Calculated properties

formula  symmetry  case  theory  remark  result
Ge in place of Si at the interface of TiSi(001) on Si(111)  -  1.95×10¹⁴ per cm²  r2SCAN  an idealized interface; this method failed its lab check  electron barrier 0.23 eV; hole barrier 0.54 eV
c-BN(110) with a PtIn2 overlayer  -  -  r2SCAN  -  interface energy 3.90 J/m²
tetragonal calcium telluride (CaTe2)  I4/mcm, #140  -  HSE06 with spin–orbit coupling  -  undoped conductivity over relaxation time (300 K) 4.5e-05 ×10¹⁸ per Ω m s; undoped conductivity over relaxation time (600 K) 0.040 ×10¹⁸ per Ω m s; undoped conductivity over relaxation time (900 K) 0.48 ×10¹⁸ per Ω m s
Ba2B5O9(OH)  P21/c  -  r2SCAN  -  hole mass (along b) 15 m_e; hole mass (at 6° from c) 20 m_e; hole mass (at 6° from the normal to the bc plane) 24 m_e